With MACE-MPA-0 (machine-learned potential), we obtain for CoNi6Cu in P4/mmm a unit cell volume (Z = 1) of 88.54 Å³.
With r2SCAN meta-GGA, we obtain for Co3Pt in I4/mmm a unit cell volume of 194.2 Å³ and a number of atoms in the cell of 16.
Calculations on LiMgNi2Ga2 in P-3m1 with r2SCAN meta-GGA yield a unit cell volume (Z = 1) of 76.86 Å³.
Calculations on Li3Cr4O8 in R-3m with r2SCAN+U yield a unit cell volume (hexagonal axes, 45 atoms) of 419.0 Å³ and a volume per atom of 9.310 Å³.